tetragonal LaFeIrSi₂ (space group No. 119) by DFT (r2SCAN) => E above hull 31 meV/atom, cohesion energy 5.81 eV/atom, N(EF) 0.59 per eV per atom, bare Sommerfeld coefficient 7.00 mJ/(mol K²), calculated density 8.53 g/cm³, E_form (SOC) -0.795 eV/atom
triclinic TlAg₂SnCl₈ (space group No. 2) by r²SCAN+rVV10 => E above hull 71 meV/atom, cohesion energy 2.83 eV/atom, N(EF) 0.20 per eV per atom, bare Sommerfeld coefficient 5.6 mJ/(mol K²), calculated density 4.41 g/cm³, E_form (SOC) -0.928 eV/atom
Y4MgAl3 (space group P4/mmm) by DFT (r2SCAN) => E above hull 17 meV/atom, cohesion energy 4.00 eV/atom, N(EF) 0.47 per eV per atom, bare Sommerfeld coefficient 8.80 mJ/(mol K²), calculated density 3.96 g/cm³
tetragonal TiAg₄Zn₅ (space group No. 123) by DFT (r2SCAN) => E above hull 40 meV/atom, cohesion energy 2.43 eV/atom, N(EF) 0.30 per eV per atom, bare Sommerfeld coefficient 7.1 mJ/(mol K²), calculated density 8.63 g/cm³
orthorhombic BaFeSi (space group No. 63) by r²SCAN+rVV10 => E above hull 153 meV/atom, cohesion energy 4.23 eV/atom, N(EF) 0.61 per eV per atom, bare Sommerfeld coefficient 4.32 mJ/(mol K²), calculated density 4.35 g/cm³
Ba6RhAg (space group R-3) by DFT (r2SCAN) => E above hull 23 meV/atom, cohesion energy 2.74 eV/atom, N(EF) 0.80 per eV per atom, bare Sommerfeld coefficient 15.04 mJ/(mol K²), calculated density 4.14 g/cm³
cubic MoZn₇ (space group No. 225) by DFT (r2SCAN) => E above hull 23 meV/atom, cohesion energy 2.01 eV/atom, N(EF) 0.27 per eV per atom, bare Sommerfeld coefficient 5.20 mJ/(mol K²), calculated density 8.05 g/cm³
trigonal Hf₂FeCu₃Al₂ (space group No. 156) by DFT (r2SCAN) => E above hull 90 meV/atom, cohesion energy 4.81 eV/atom, N(EF) 0.44 per eV per atom, bare Sommerfeld coefficient 8.24 mJ/(mol K²), calculated density 9.10 g/cm³, E_form (SOC) -0.281 eV/atom
monoclinic K₃Ca₂PtO₆ (space group No. 12) by DFT (r2SCAN) => E above hull 17 meV/atom, cohesion energy 4.33 eV/atom, N(EF) 0.52 per eV per atom, bare Sommerfeld coefficient 14.5 mJ/(mol K²), calculated density 4.59 g/cm³, E_form (SOC) -1.899 eV/atom
tetragonal ZrCo₄Ge₆ (space group No. 121) by DFT (r2SCAN) => E above hull 66 meV/atom, cohesion energy 4.54 eV/atom, N(EF) 0.44 per eV per atom, bare Sommerfeld coefficient 11.4 mJ/(mol K²), calculated density 7.85 g/cm³
tetragonal ScHfIn₆ (space group No. 123) by DFT (r2SCAN) => E above hull 44 meV/atom, cohesion energy 3.36 eV/atom, N(EF) 0.31 per eV per atom, bare Sommerfeld coefficient 5.92 mJ/(mol K²), calculated density 8.46 g/cm³, E_form (SOC) -0.270 eV/atom
monoclinic CrV₂Te₄ (space group No. 12) by DFT (r2SCAN) => E above hull 18 meV/atom, cohesion energy 3.67 eV/atom, N(EF) 0.38 per eV per atom, bare Sommerfeld coefficient 6.30 mJ/(mol K²), calculated density 6.40 g/cm³, E_form (SOC) -0.533 eV/atom
ZrTiSb (space group P4/nmm) by DFT (r2SCAN) => E above hull 0.0 meV/atom, cohesion energy 5.04 eV/atom, N(EF) 0.56 per eV per atom, bare Sommerfeld coefficient 3.93 mJ/(mol K²), calculated density 7.01 g/cm³, E_form (SOC) -0.729 eV/atom
monoclinic Ca₃Cu₂Ge₄ (space group No. 12) by DFT (r2SCAN) => E above hull 3 meV/atom, cohesion energy 3.85 eV/atom, N(EF) 0.37 per eV per atom, bare Sommerfeld coefficient 7.83 mJ/(mol K²), calculated density 4.67 g/cm³
orthorhombic Zr₆Co₂Ru (space group No. 71) by DFT (r2SCAN) => E above hull 60 meV/atom, cohesion energy 5.79 eV/atom, N(EF) 0.92 per eV per atom, bare Sommerfeld coefficient 19.53 mJ/(mol K²), calculated density 7.47 g/cm³
monoclinic Y₈NiGa₂ (space group No. 12) by DFT (r2SCAN) => E above hull 84 meV/atom, cohesion energy 4.22 eV/atom, N(EF) 0.74 per eV per atom, bare Sommerfeld coefficient 19.2 mJ/(mol K²), calculated density 5.17 g/cm³
cubic CaY₃Co (space group No. 221) by DFT (r2SCAN) => E above hull 77 meV/atom, cohesion energy 3.80 eV/atom, N(EF) 1.24 per eV per atom, bare Sommerfeld coefficient 14.65 mJ/(mol K²), calculated density 3.95 g/cm³
tetragonal Ag₂CuSn (space group No. 123) by DFT (r2SCAN) => E above hull 115 meV/atom, cohesion energy 3.11 eV/atom, N(EF) 0.30 per eV per atom, bare Sommerfeld coefficient 2.80 mJ/(mol K²), calculated density 9.54 g/cm³, E_form (SOC) 0.117 eV/atom
Y2MgZrO (space group P4/mmm) by DFT (r2SCAN) => E above hull 132 meV/atom, cohesion energy 4.90 eV/atom, N(EF) 0.60 per eV per atom, bare Sommerfeld coefficient 7.00 mJ/(mol K²), calculated density 4.90 g/cm³
MgSi (space group Pnma) by DFT (r2SCAN) => E above hull 116 meV/atom, cohesion energy 3.23 eV/atom, N(EF) 0.27 per eV per atom, bare Sommerfeld coefficient 1.26 mJ/(mol K²), calculated density 2.31 g/cm³
tetragonal Sc₄SiSe₃ (space group No. 139) by DFT (r2SCAN) => E above hull 3 meV/atom, cohesion energy 5.17 eV/atom, N(EF) 0.41 per eV per atom, bare Sommerfeld coefficient 7.76 mJ/(mol K²), calculated density 4.52 g/cm³
monoclinic Sc₃CuSn₃ (space group No. 12) by DFT (r2SCAN) => E above hull 83 meV/atom, cohesion energy 4.25 eV/atom, N(EF) 0.58 per eV per atom, bare Sommerfeld coefficient 9.59 mJ/(mol K²), calculated density 6.05 g/cm³, E_form (SOC) -0.576 eV/atom
tetragonal Sc₂TaCo₅B₂ (space group No. 127) by DFT (r2SCAN) => E above hull 27 meV/atom, cohesion energy 5.63 eV/atom, N(EF) 0.30 per eV per atom, bare Sommerfeld coefficient 7.1 mJ/(mol K²), calculated density 8.31 g/cm³, E_form (SOC) -0.427 eV/atom
trigonal Sr₂EuSe₃ (space group No. 164) by r²SCAN+rVV10 => E above hull 8 meV/atom, cohesion energy 4.77 eV/atom, N(EF) 0.12 per eV per atom, bare Sommerfeld coefficient 1.62 mJ/(mol K²), calculated density 5.25 g/cm³
monoclinic CaLa₅Ir₄ (space group No. 12) by DFT (r2SCAN) => E above hull 36 meV/atom, cohesion energy 5.69 eV/atom, N(EF) 0.46 per eV per atom, bare Sommerfeld coefficient 10.7 mJ/(mol K²), calculated density 9.34 g/cm³, E_form (SOC) -0.634 eV/atom
Y3CoAg2 (space group Cmmm) by DFT (r2SCAN) => E above hull 14 meV/atom, cohesion energy 4.04 eV/atom, N(EF) 0.61 per eV per atom, bare Sommerfeld coefficient 8.70 mJ/(mol K²), calculated density 6.67 g/cm³
PdGeSe4 (space group P2/m) by r²SCAN+rVV10 => E above hull 40 meV/atom, cohesion energy 3.49 eV/atom, N(EF) 0.08 per eV per atom, bare Sommerfeld coefficient 1.14 mJ/(mol K²), calculated density 6.07 g/cm³
monoclinic SrZn₃In₉ (space group No. 12) by DFT (r2SCAN) => E above hull 86 meV/atom, cohesion energy 2.23 eV/atom, N(EF) 0.38 per eV per atom, bare Sommerfeld coefficient 11.6 mJ/(mol K²), calculated density 6.87 g/cm³
Zr6Co2In (space group Immm) by DFT (r2SCAN) => E above hull 104 meV/atom, cohesion energy 5.28 eV/atom, N(EF) 0.85 per eV per atom, bare Sommerfeld coefficient 18.00 mJ/(mol K²), calculated density 7.07 g/cm³
tetragonal BaMnIrP₂ (space group No. 119) by DFT (r2SCAN) => E above hull 70 meV/atom, cohesion energy 4.79 eV/atom, N(EF) 0.29 per eV per atom, bare Sommerfeld coefficient 3.40 mJ/(mol K²), calculated density 7.43 g/cm³, E_form (SOC) -0.954 eV/atom
cubic Sc₄RhIn₁₂ (space group No. 229) by DFT (r2SCAN) => E above hull 76 meV/atom, cohesion energy 3.33 eV/atom, N(EF) 0.34 per eV per atom, bare Sommerfeld coefficient 13.6 mJ/(mol K²), calculated density 7.19 g/cm³
orthorhombic La₃Mg₄Ge₄ (space group No. 71) by DFT (r2SCAN) => E above hull 58 meV/atom, cohesion energy 3.75 eV/atom, N(EF) 0.42 per eV per atom, bare Sommerfeld coefficient 11.0 mJ/(mol K²), calculated density 5.04 g/cm³